DFT results

Calculations on VAlGaF6 (P312) with r²SCAN+U yield an energy above hull (E_hull) of 131 meV atom⁻¹ and a ρ_calc of 3.29 g/cm3.